Computed values

Compound & Symmetry & Theory & Result \\
\hline
monoclinic Lu$_{2}$HfO$_{5}$ (lutetium hafnium oxide) & Cc & r2SCAN meta-GGA & volume of the conventional unit cell (Z = 4) 436.8 Å³; volume per atom 13.65 Å³ \\
monoclinic germanium phosphide & - & r2SCAN meta-GGA & volume of the conventional unit cell 546.7 Å³; number of formula units Z 12 \\
orthorhombic barium metavanadate (BaV$_{2}$O$_{6}$) & C222 & HSE06 hybrid DFT & volume of the conventional unit cell (Z = 6) 858.8 Å³ \\
monoclinic intermetallic LaAu$_{4}$In$_{5}$ & C2/m & r2SCAN meta-GGA & volume of the conventional unit cell 495.6 Å³; number of atoms in the cell 20 \\
infinite-layer SrCuO$_{2}$ & - & r2SCAN meta-GGA & volume of the conventional unit cell (Z = 1) 52.64 Å³ \\
cubic MgHg$_{3}$Te$_{4}$ (magnesium mercury telluride) & P$\bar{4}$3m & DFT (PBEsol) & volume of the conventional unit cell (8 atoms) 273.6 Å³ \\
tetragonal Y$_{2}$Ni$_{4}$GaSi$_{3}$ (yttrium nickel gallium silicide) & P$\bar{4}$m2 & r2SCAN meta-GGA & volume of the conventional unit cell 149.6 Å³; number of formula units Z 1; volume per atom 14.96 Å³ \\
tetragonal SrCaTi$_{2}$O$_{6}$ (strontium calcium titanium oxide) & I$\bar{4}$2m & rigid-ion Morse (force field) & volume of the conventional unit cell 234.1 Å³; number of formula units Z 2; volume per atom 11.70 Å³ \\
tetragonal zinc(II) oxide (ZnO) & P4$_{2}$/mmc & r2SCAN meta-GGA & volume of the conventional unit cell (Z = 2) 47.28 Å³ \\
orthorhombic intermetallic AuAl$_{9}$ & Cmcm & r2SCAN meta-GGA & volume of the conventional unit cell (Z = 4) 668.4 Å³ \\
Gd2Co7B3 & P6/mmm & r2SCAN meta-GGA & volume of the conventional unit cell (24 atoms) 279.1 Å³ \\
cubic intermetallic PtCu$_{3}$ & Pm$\bar{3}$m & DFT-LDA & volume of the conventional unit cell (Z = 1) 47.66 Å³ \\
triclinic Al$_{5}$In$_{2}$GaSb$_{4}$As$_{4}$ & P1 & HSE06 hybrid DFT & volume of the conventional unit cell 447.9 Å³; number of formula units Z 1 \\
AcTaO4 & Cmc21 & HSE06 hybrid DFT & volume of the conventional unit cell (24 atoms) 340.8 Å³ \\
ZnGe2O5 & Cmcm & r2SCAN meta-GGA & volume of the conventional unit cell 341.3 Å³; number of formula units Z 4 \\
rock-salt CaSe & Fm-3m & DFT-LDA & volume of the conventional unit cell (8 atoms) 194.2 Å³ \\
TaNbO4F2 & Imm2 & HSE06 hybrid DFT & volume of the conventional unit cell 241.5 Å³; number of atoms in the cell 16 \\
YNi4Sb2 & P42/mnm & r2SCAN meta-GGA & volume of the conventional unit cell 225.3 Å³; number of formula units Z 2 \\
cubic intermetallic ThScPt$_{2}$ & Fm$\bar{3}$m & r2SCAN meta-GGA & volume of the conventional unit cell (Z = 4) 340.0 Å³ \\
triclinic Cs$_{4}$La$_{7}$Th$_{5}$Ge$_{10}$Se$_{14}$ & P1 & r2SCAN meta-GGA & volume of the conventional unit cell 1296 Å³; number of atoms in the cell 40 \\
Zr2CN & P4/mmm & PET-MAD-S 1.6 (machine-learned potential) & volume of the conventional unit cell (4 atoms) 50.41 Å³ \\
monoclinic TiSn$_{2}$Pt$_{2}$Se$_{10}$ (titanium tin platinum selenide) & C2/m & rev-vdW-DF2 & volume of the conventional unit cell 704.9 Å³; number of formula units Z 2 \\
C9H3Cl2NO2S & C2/c & r2SCAN+D4 & volume of the conventional unit cell (144 atoms) 1871 Å³; volume per atom 13.00 Å³ \\
rock-salt ZrO & Fm-3m & MACE-MPA-0 (machine-learned potential) & volume of the conventional unit cell (Z = 4) 100.5 Å³ \\